Computed values

According to PBEsol, Sc$_{6}$PtAl$_{2}$ [P$\bar{6}$2m, No. 189] has a cell volume (Z = 1) of 187.8 Å³.
According to rigid-ion Morse (force field), BaSrCa2Ti4O12 [I4/mmm] has a conventional cell volume of 477.1 Å³ and a number of formula units Z of 2.